| Formula | Space group | System | Method | Remark | Result |
|---|---|---|---|---|---|
| D019 Co3Pt | P63/mmc | (0001) surface, 8.2 Å film | HSEsol | doubtful | density of states within about 0.2 eV of the Fermi level 0.230 states/eV per atom; spin polarisation near the Fermi level -24.51 % |
| 3R-TaS2 | R3m | +2% biaxial strain in the (0001) plane | rVV10 | - | density of states within about 0.2 eV of the Fermi level 0.888 states/eV per atom; mean Fermi velocity 2.272 10⁵ m/s; energy relative to the unstrained cell 12.02 meV/atom; mean in-plane stress, positive in tension 4.629 GPa |
| Al2CuIrRu2(110) | P4/mmm, No. 123 | 8.4 Å film | BEEF-vdW | - | density of states within about 0.2 eV of the Fermi level 1.023 states/eV per atom |
| CuIr2Sc3 | P4/mmm, No. 123 | - | LAK | doubtful | density of states within about 0.2 eV of the Fermi level 0.409 states/eV per atom |